- KNb<sub>0.5</sub>Ta<sub>0.5</sub>O<sub>3</sub>/BiY<sub>0.5</sub>Al<sub>0.5</sub>O<sub>3</sub>, coherently strained to (001)-oriented SrTiO<sub>3</sub>: a dielectric-dependent hybrid + spin-orbit coupling band offset VBM(KTa<sub>0.5</sub>Nb<sub>0.5</sub>O<sub>3</sub>) − VBM(BiAl<sub>0.5</sub>Y<sub>0.5</sub>O<sub>3</sub>) -0.248 eV, theoretical E<sub>g</sub>(KNb0.5Ta0.5O3) 3.378 eV, theoretical E<sub>g</sub>(BiY0.5Al0.5O3) 3.463 eV
- SrBi<sub>2</sub>O<sub>6</sub> (P6<sub>3</sub>/mcm, #193): r²SCAN F<sub>vib</sub> including zero-point energy at 50 K 58 meV per atom, F<sub>vib</sub> including zero-point energy at 100 K 55 meV per atom, F<sub>vib</sub> including zero-point energy at 200 K 43 meV per atom, F<sub>vib</sub> including zero-point energy at 298 K 23 meV per atom, F<sub>vib</sub> including zero-point energy at 600 K -78 meV per atom, F<sub>vib</sub> including zero-point energy at 1000 K -266 meV per atom
- Cs<sub>2</sub>TlInS<sub>4</sub> (C2, #5): derived from DFT (r2SCAN) band gap of the r2SCAN starting point for G0W0 2.41 eV
- FeNb<sub>3</sub>Se<sub>6</sub> (P6<sub>3</sub>22, #182): r²SCAN NN Fe–Se separation 2.56 angstrom, NN Nb–Se separation 2.60 angstrom
- C (Fd-3m), Be on C's site next to O on C's site: HSE E<sub>b</sub> (isolated defects minus complex) for (Be<sub>C</sub>-O<sub>C</sub>)<sup>•</sup> formed from Be<sub>C</sub><sup>×</sup> + O<sub>C</sub><sup>•</sup> 4.76 eV, E<sub>b</sub> (isolated defects minus complex) for (Be<sub>C</sub>-O<sub>C</sub>)<sup>×</sup> formed from Be<sub>C</sub>′ + O<sub>C</sub><sup>•</sup> 5.43 eV, E<sub>b</sub> (isolated defects minus complex) for (Be<sub>C</sub>-O<sub>C</sub>)′ formed from Be<sub>C</sub>′ + O<sub>C</sub><sup>×</sup> 5.24 eV, E<sub>b</sub> (isolated defects minus complex) for (Be<sub>C</sub>-O<sub>C</sub>)′′ formed from Be<sub>C</sub>′′ + O<sub>C</sub><sup>×</sup> 2.93 eV
- interface between Pb(111) and rock salt-structured BaO(001): r2SCAN+rVV10 (remark: this method failed a lab check: a work of adhesion's change between two substrates) work of separation W<sub>sep</sub> 0.56 J m⁻², W<sub>ad</sub> (capped at 2γ_metal) 0.56 J m⁻², contact angle θ 78 °
- Sr<sub>2</sub>Ca<sub>3</sub>Bi<sub>2</sub>Cu<sub>4</sub>O<sub>12</sub> (I4/mmm, #139): r2SCAN+rVV10 (remark: has imaginary modes) phonon ω<sub>min</sub> (imaginary modes negative) -267 1/cm
- ThCr<sub>4</sub>Al<sub>8</sub> (I4/mmm, #139): r²SCAN formation energy from the elements -0.28 eV per atom
- Sr<sub>2</sub>LaY (P4mm, #99): r²SCAN bulk modulus K 19 GPa
- CoHfF<sub>6</sub> (R-3, #148): r2SCAN+U distance to the convex hull 15 meV per atom, volumetric mass density 4.92 g/cm3, heat of formation with spin-orbit effects included -3.427 eV per atom
- Ba<sub>2</sub>NbVO<sub>6</sub> (I4/mmm, #139): r2SCAN+U and HSE06 maximum polar LO phonon wavenumber 713 1/cm
- C₆H₄AgN₅ (#2): r2SCAN+rVV10 formation energy from the elements 0.16 eV per atom
- Ba<sub>2</sub>Sr<sub>3</sub>Al<sub>5</sub>Ge (P-6m2, #187): r²SCAN CIELAB lightness 78, a* value -3, b* 6, chroma C* 6
- In<sub>2</sub>Ga<sub>2</sub>N<sub>3</sub>As (Pmm2, #25): r²SCAN lowest Γ-point phonon frequency excluding acoustic modes (imaginary reported as negative) 63.38 1/cm
- Ca<sub>2</sub>Ge<sub>4</sub>Se<sub>3</sub>S<sub>3</sub> (P2/m, #10), using the Ca<sub>2</sub>Sn<sub>4</sub>Se<sub>3</sub>S<sub>3</sub> cell parameters: r²SCAN effective mass of electrons 0.24 m_0
- Sc<sub>4</sub>RuRh (P4/mmm, #123), 99Ru Mössbauer parameters: r²SCAN chemical isomer shift of Ru relative to ruthenium metal 0.01 mm/s, Ru quadrupole interaction eQV_zz 0.52 mm/s, electric field gradient (EFG) V<sub>zz</sub> at ruthenium nuclei 6.77 ×10²¹ V/m², EFG asymmetry parameter η at the Ru site 0.00